DFT results

Within r2SCAN+rVV10, C$_{8}$H$_{14}$INO$_{2}$Si (P2$_{1}$, #4) is found to have a bulk modulus of 11 GPa.